When Sr2NI (R-3m) is calculated with r2SCAN+rVV10, the vibrational entropy S_vib at T = 50 K is 19.2 J/(mol K), the vibrational entropy S_vib at T = 100 K is 56.0 J/(mol K), the vibrational entropy S_vib at T = 200 K is 110.4 J/(mol K), the vibrational entropy S_vib at T = 298 K is 146.4 J/(mol K), the vibrational entropy S_vib at T = 600 K is 214.0 J/(mol K) and the vibrational entropy S_vib at T = 1000 K is 264.4 J/(mol K).

We ran PBEsol+DMFT on Ti3Al intermetallic (I4/mmm) (at the lattice parameters of Ti3In) and found that its γel is 13.612 mJ/(mol K²).

We ran r²SCAN on amorphous Co72Ta11Fe10Zr7 (remark: a learned potential made the glass; some cells are partly ordered) and found that its vibrational entropy at 300 K is 3.81 k_B per atom and its zero-point energy is 33.8 meV per atom.

When strontium iridium vanadium oxide (SrIrV2O8) (P-3m1) is calculated with r²SCAN, the formation energy relative to the convex hull is 81 meV per atom, the energy of cohesion is 5.69 eV/atom, the DOS at EF is 0.32 per eV per atom, the unenhanced Sommerfeld coefficient γ is 9.0 mJ/(mol K²), the calculated density is 4.79 g/cm^3 and the energy of formation including the spin-orbit interaction is -2.288 eV/atom.

We ran r²SCAN on SrAu5In2 intermetallic (Immm) and found that its formation energy relative to the convex hull is 47 meV per atom, its energy of cohesion is 3.39 eV/atom, its DOS at EF is 0.30 per eV per atom, its unenhanced Sommerfeld coefficient γ is 5.60 mJ/(mol K²), its calculated density is 11.93 g/cm^3 and its energy of formation including the spin-orbit interaction is -0.426 eV/atom.

We ran r2SCAN+rVV10 on GaOCl (Pmmn) and found that its vibrational entropy S_vib at T = 50 K is 5.1 J/(mol K), its vibrational entropy S_vib at T = 100 K is 18.6 J/(mol K), its vibrational entropy S_vib at T = 200 K is 46.8 J/(mol K), its vibrational entropy S_vib at T = 298 K is 69.6 J/(mol K), its vibrational entropy S_vib at T = 600 K is 116.7 J/(mol K) and its vibrational entropy S_vib at T = 1000 K is 153.6 J/(mol K).

We ran r²SCAN on LaPt2Ag2 intermetallic (I4/mmm) and found that its formation energy relative to the convex hull is 84 meV per atom, its energy of cohesion is 4.82 eV/atom, its DOS at EF is 0.43 per eV per atom, its unenhanced Sommerfeld coefficient γ is 5.10 mJ/(mol K²), its calculated density is 11.86 g/cm^3 and its energy of formation including the spin-orbit interaction is -0.582 eV/atom.

When Ba2Ag3Zn4In (P-4m2) is calculated with r²SCAN, the formation energy relative to the convex hull is 67 meV per atom, the energy of cohesion is 2.33 eV/atom, the DOS at EF is 0.56 per eV per atom, the unenhanced Sommerfeld coefficient γ is 13.1 mJ/(mol K²) and the calculated density is 6.79 g/cm^3.

When the (110) surface plane of Pd5Ni intermetallic (P4/mmm) (5.8 Å thick film) is calculated with PBEsol+DMFT, the γel is 43.674 mJ/(mol K²).

When Ba4SI3 (R-3m) is calculated with a learned potential, harmonic, on a structure that the potential relaxed and DFT didn't, the first phononic band gap edge ratio from a machine-learned interatomic potential (upper/lower, 1 when there is no gap) is 1.54, the MLIP zero-point energy E_ZPE is 17.4 meV per atom and the vibrational entropy at 298 K by a learned potential is 387.2 J/(mol K).

We ran r²SCAN on strontium zinc vanadium oxide (SrZnV2O7) (P21/c) and found that its constant-volume heat capacity at 50 K is 40 J/(mol K), its constant-volume heat capacity at 100 K is 100 J/(mol K), its constant-volume heat capacity at 200 K is 169 J/(mol K), its constant-volume heat capacity at 298 K is 205 J/(mol K), its constant-volume heat capacity at 600 K is 250 J/(mol K) and its constant-volume heat capacity at 1000 K is 265 J/(mol K).

When lithium yttrium arsenide (Li4YAs2) (R-3m) is calculated with r2SCAN, harmonic, at constant volume, the lattice specific heat at 298 K in the harmonic approximation (r2SCAN) is 150.5 J/(mol K).